Calculations on AlNi$_9$Nb$_2$ (space group P4/mmm) with r²SCAN yield an energy above hull (E$_{hull}$) of 46 meV per atom, an E$_{coh}$ per atom of 5.16 eV atom⁻¹, an electronic DOS g(E$_F$) of 0.69 per eV per atom, a bare Sommerfeld coefficient of 19.4 mJ/(mol K²) and a ρ of 8.76 g/cm³.
With r²SCAN, we obtain for SnCoZr (space group P-62m) an energy above hull (E$_{hull}$) of 20 meV per atom, an E$_{coh}$ per atom of 5.00 eV atom⁻¹, an electronic DOS g(E$_F$) of 0.22 per eV per atom, a bare Sommerfeld coefficient of 1.53 mJ/(mol K²), a ρ of 8.44 g/cm³ and a ΔH$_f$ (incl. SOC) of -0.443 eV atom⁻¹.